Computed values

Hf3Pt2Si3 in Cmcm / r2SCAN meta-GGA / ε_2 at 0.5 eV excluding the intraband (Drude) term: 27 / ε_2 at 0.75 eV excluding the intraband (Drude) term: 26 / ε_2 at 1 eV excluding the intraband (Drude) term: 26 / ε_2 at 1.25 eV excluding the intraband (Drude) term: 25 / ε_2 at 1.5 eV excluding the intraband (Drude) term: 22 / ε_2 at 2 eV excluding the intraband (Drude) term: 19
Sr2YAlS5 in Cmc2_1 / r2SCAN meta-GGA / mean phonon frequency ⟨ω⟩ for Sr atoms: 109 1/cm / mean phonon frequency ⟨ω⟩ for Y atoms: 154 1/cm / mean phonon frequency ⟨ω⟩ for Al atoms: 320 1/cm / mean phonon frequency ⟨ω⟩ for S atoms: 228 1/cm
LaZnGa2 in Cmcm / r2SCAN meta-GGA / ε_2 at 0.5 eV excluding the intraband (Drude) term: 45 / ε_2 at 0.75 eV excluding the intraband (Drude) term: 36 / ε_2 at 1 eV excluding the intraband (Drude) term: 39 / ε_2 at 1.25 eV excluding the intraband (Drude) term: 32 / ε_2 at 1.5 eV excluding the intraband (Drude) term: 34 / ε_2 at 2 eV excluding the intraband (Drude) term: 29
MgSnO3 in R3c / r2SCAN meta-GGA (remark: without LO-TO splitting) / highest phonon wavenumber at q = 0 (without LO–TO splitting): 699 1/cm
AgRhS2 in R-3m / rev-vdW-DF2 / calculated band gap: 0.60 eV
Na4GeO4 in P-1 / r2SCAN meta-GGA / electron DOS mass m_de: 0.43 m_0 / CB effective density of states at 300 K: 7e+18 cm⁻³ / energy difference between the first and second conduction bands: 2.16 eV / effective mass (holes): 17 m_0 / effective hole mass for density of states calculations: 20 m_0 / VB effective density of states at 300 K: 2.2e+21 cm⁻³
Pt7Al3O6 in R-3m, (10-14) face / r2SCAN meta-GGA / electron work function: 5.20 eV
SrPd2CuGa4 in R-3m / r2SCAN meta-GGA / Sr-site V_zz: 0.85 ×10²¹ V/m² / Sr quadrupolar asymmetry parameter η_Q: 0.00 / absolute value of eQV_zz/h at the strontium nucleus: 6.26 MHz / highest-frequency Sr NQR line: 1.04 MHz / Pd-site V_zz: 1.61 ×10²¹ V/m² / Pd quadrupolar asymmetry parameter η_Q: 0.00
zinc-blende ZnSe, diffusion of interstitial K, +1 charge state / r2SCAN meta-GGA / E_m (3D): 0.70 eV
normal spinel MgAl2O4 / r2SCAN meta-GGA / bulk modulus B: 201 GPa; vs expt.: bulk modulus = 197.9 GPa (spinel, 298 K, adiabatic, from single-crystal constants)
SrSnN2 in I-42d / r2SCAN meta-GGA (remark: without LO-TO splitting) / highest phonon wavenumber at q = 0 (without LO–TO splitting): 676 1/cm
Cd2Zn2Se3Te in Pm / HSE06 hybrid DFT / softest optical mode frequency at q = 0 (negative if unstable): 37.82 1/cm
Tl3CmBr6 in P2_1/c / r2SCAN+rVV10 / volume: 35.1 A^3/atom
Y5Ge2B8 in P4/mbm / r2SCAN meta-GGA / ρ × λ (worst axis): 31.3 ×10⁻¹⁶ Ω m²
stannite Cu2CdSnSe4 in I-42m, Cd vacancy (V_Cd) / r2SCAN with HSE06 band edges (remark: further charges may be stable) / charge-state transition level (0/1−) referenced to the VBM: 0.04 eV / charge-state transition level (0/1−) under the CBM: 0.57 eV / charge-state transition level (1−/2−) referenced to the VBM: 0.14 eV / charge-state transition level (1−/2−) under the CBM: 0.47 eV
K2SnI4 in Cmmm / r2SCAN+rVV10 / m*_h,∥c: 1.0 m_0 / hole effective mass along the b axis: 4.6 m_0 / effective mass of holes in the a direction: 7.0 m_0
RbNaZn2As2 in P-3m1 / DFT (PBEsol) / Debye temperature Θ_D from the average sound velocity: 269.7 K
La3HfSb5 in P6_3/mcm / r2SCAN+rVV10 / ε_2 at 3 eV excluding the intraband (Drude) term: 16 / ε_2 at 5 eV excluding the intraband (Drude) term: 9.4
YMgAl in P-62m / r2SCAN + SOC (remark: The undoped crystal's own electrons and holes change the coefficient by 10 μV/K or more up to 10²¹ per cm³ at 300 K, up to 10²¹ at 600 K and up to 10²¹ at 900 K, and the second set's often at heavier doping and lower temperature too. Those values, of which some even have their sign reversed, hang on the overlap, and on giving electrons and holes the same relaxation time. r2SCAN can close a real gap. HSE06 gives these bands no gap) / thermopower of the undoped material at 300 K assuming DOS-proportional scattering: 13 μV K⁻¹ / thermopower of the undoped material at 600 K assuming DOS-proportional scattering: 12 μV K⁻¹ / thermopower of the undoped material at 900 K assuming DOS-proportional scattering: 6 μV K⁻¹
BN in F-43m, vacancy–Si defect pair (V_B–Si_B) / PBE0 (remark: v_B(-3) may not be converged) / E_bind for Si_B^{•} + V_B′′′ -> (Si_B–V_B)′′ (> 0 is attractive): 2.63 eV
film of SiC(110) [F-43m] on Sr3BiN(110) / r2SCAN+rVV10 with HSE06 band edges / hole barrier from SiC into Sr3BiN: -0.636 eV / electron barrier from Sr3BiN into SiC: 0.862 eV
Mg3Ag4In2 in P-3m1 / r2SCAN meta-GGA / ħω_p: 6.66 eV / r.m.s. Fermi speed: 12.8 ×10⁵ m/s / ρ_0λ product: 14.5 ×10⁻¹⁶ Ω m² / minimum plasma frequency: 5.85 eV / ω_p,max: 7.04 eV / ρλ product along the best axis: 13.2 ×10⁻¹⁶ Ω m²
LiVCl3 in C2/m / r2SCAN + SOC / magnetocrystalline anisotropy coefficient: 0.024 MJ/m³
Rb2CsNbO4 in I-4 / revPBE0 / calculated band gap: 5.64 eV
Pb2In3PaTe6 in C2/m / r2SCAN+rVV10 / electron DOS mass m_de: 20 m_0 / CB effective density of states at 300 K: 2.3e+21 cm⁻³ / energy difference between the first and second conduction bands: 0.07 eV / effective mass (holes): 0.83 m_0 / effective hole mass for density of states calculations: 0.92 m_0 / VB effective density of states at 300 K: 2.2e+19 cm⁻³
CoIrPt14 in Amm2 / r2SCAN meta-GGA / 3d orbital population per Co atom (occupied states): 7.5 / band center ε_3d − E_F of occupied Co states: -3.03 eV / 5d orbital population per Ir atom (occupied states): 7.9 / band center ε_5d − E_F of occupied Ir states: -3.30 eV / 5d orbital population per Pt atom (occupied states): 8.9 / band center ε_5d − E_F of occupied Pt states: -3.50 eV
Mg2IrAl3 in P6_3/mmc, (10-10) face, film 13.6 angstroms in thickness / r2SCAN meta-GGA / mean NN distance: 2.710 Å / film thickness (nucleus to nucleus): 12.16 Å / shortest nearest-neighbor distance: 2.552 Å
Zr3CNS in P-3m1 / r2SCAN meta-GGA / absorption cross section per unit volume of a small sphere in water from 400 to 700 nm: 28 μm²/μm³ / absorption cross section per unit volume of a small sphere in water from 700 to 1350 nm: 4.3 μm²/μm³
Hf2VTe6 in C2/m / r2SCAN+rVV10 / first-neighbor distance r(V–Te): 2.77 Å / first-neighbor distance r(Hf–Te): 2.83 Å
Ta2O5(110) on BeO(10-10) / r2SCAN+rVV10 / interface separation energy: 0.87 J m⁻² / minimum distance across the interface d_min: 1.69 Å / interfacial dipole energy: -0.47 eV
Ca2Pd3CuGe4 in P-4m2 / r2SCAN meta-GGA / first-neighbor distance r(Pd–Ge): 2.47 Å / first-neighbor distance r(Cu–Ge): 2.48 Å / first-neighbor distance r(Ca–Pd): 3.25 Å
Nb4ZnAlC2 in P-6m2 / HSE06 hybrid DFT / calculated band gap: 0.00 eV